Simulation summary

LaY2In3Te6 [C2/m] by r2SCAN+rVV10 → shear modulus μ 20.3 GPa, Young's modulus of elasticity 50.5 GPa, Poisson's ratio 0.24, theoretical density 5.75 g/cc, bulk modulus (K) 32.6 GPa, universal anisotropy index (5G_V/GR + KV/KR − 6) 1.6
Ti2Cu2In [P4/mbm] by r2SCAN → shear modulus μ 70.7 GPa, Young's modulus of elasticity 179 GPa, Poisson's ratio 0.27, theoretical density 7.19 g/cc, bulk modulus (K) 128 GPa, universal anisotropy index (5G_V/GR + KV/KR − 6) 0.43
AsPd4Si [Pnma] by r2SCAN → shear modulus μ 43 GPa, Young's modulus of elasticity 120 GPa
In8O11Sc2 [I4/m] by r2SCAN → shear modulus μ 29 GPa, Young's modulus of elasticity 80 GPa
CsAuBr6 [P-1] by r2SCAN+rVV10 → shear modulus μ 5.0 GPa, Young's modulus of elasticity 13.2 GPa, Poisson's ratio 0.33, theoretical density 4.98 g/cc, bulk modulus (K) 11.5 GPa, universal anisotropy index (5G_V/GR + KV/KR − 6) 7.3
Na7NbO6 [P213] by r2SCAN → shear modulus μ 22 GPa, Young's modulus of elasticity 58 GPa
Bi3Li4 [Immm] by LDA → shear modulus μ 12 GPa, Young's modulus of elasticity 31 GPa
Cl4CsInZn [P21/m] by r2SCAN+rVV10 → shear modulus μ 6.0 GPa, Young's modulus of elasticity 16.2 GPa, Poisson's ratio 0.34, theoretical density 3.65 g/cc, bulk modulus (K) 16.9 GPa, universal anisotropy index (5G_V/GR + KV/KR − 6) 2.6
FeVSi2O6 [Pna21] by r2SCAN+U → shear modulus μ 56 GPa, Young's modulus of elasticity 140 GPa
HfO8W2 [P213] by r2SCAN → shear modulus μ 34.4 GPa, Young's modulus of elasticity 92.8 GPa, Poisson's ratio 0.35, theoretical density 5.81 g/cc, bulk modulus (K) 103 GPa, universal anisotropy index (5G_V/GR + KV/KR − 6) 0.19; vs measured: bulk modulus 69 GPa (α, 298 K)
O6PdSb2 [P42/mnm] by r2SCAN → shear modulus μ 81.8 GPa, Young's modulus of elasticity 215 GPa, Poisson's ratio 0.32, theoretical density 6.89 g/cc, bulk modulus (K) 193 GPa, universal anisotropy index (5G_V/GR + KV/KR − 6) 1.9
Hf2AlB6 [P6/mmm] by r2SCAN → shear modulus μ 200 GPa, Young's modulus of elasticity 469 GPa, Poisson's ratio 0.17, theoretical density 8.78 g/cc, bulk modulus (K) 235 GPa, universal anisotropy index (5G_V/GR + KV/KR − 6) 0.12